Calculated properties

## Sc5Ir2 [C2/c]
r²SCAN results
average imaginary part of the interband relative permittivity (800–2500 nm): 34

## Rh5GeB2 [Immm]
r²SCAN results
average Bader charge of Rh: -0.12 e
average Bader charge of Ge: 0.29 e
average Bader charge of B: 0.15 e

## ordered NbS0.75Se1.25 [P3m1]
HSE06+D3(BJ) results
C33: 74.03 GPa
C44: 7.02 GPa
ν_H: 0.307

## MgCr2SnSe6 [R3]
r2SCAN and HSE06 results
elastic tensor component C15: -1.0 GPa

## VPt6Sb [P4/mmm]
r²SCAN results
compression modulus: 218 GPa

## Zr2AuAl2 [P4/mbm]
HISS results
theoretical bandgap: 0.00 eV

## Sr2Rh4GaSn3 [P-4m2]
r²SCAN results
shear modulus μ: 30.1 GPa
Young's modulus: 82.0 GPa
Poisson's ratio (μ): 0.36
ρ_calc: 7.84 g/cm3
bulk modulus B: 100 GPa
A_U: 0.26

## RaSr2S3 [P-3m1]
r2SCAN+rVV10 shifted to the HSE06 gap results
threshold energy for direct absorption of 1 per micrometer: 3.59 eV
theoretical optical absorption onset relative to E_g: 0.34 eV
threshold energy for direct absorption of 10 per micrometer: 3.82 eV
optical absorption coefficient for vertical transitions at a wavelength of 589 nm: 0.00 per μm
η_max of an ideal 0.5 μm thick solar cell (direct transitions only): 0.8 %

## LaAg2F8 [I422]
r²SCAN results
hull distance: 75 meV/atom
atomisation energy per atom: 3.88 eV atom⁻¹
ρ_calc: 4.77 g/cm3

## PbAlIO6 [P312]
r²SCAN results
remark: without LO-TO splitting
highest phonon wavenumber at q = 0 (without LO–TO splitting): 710 cm⁻¹

## phosphorene on GaGeTe
r2SCAN+rVV10 results
binding energy between the layers: 15.9 meV Å⁻²
interlayer distance: 3.68 Å
interfacial dipole: 0.147 eV

## Sc4Ga2O [P2_1/m]
r²SCAN results
real part of the dielectric constant at a wavelength of 633 nm: -3.7
imaginary part of the dielectric function at 633 nm: 15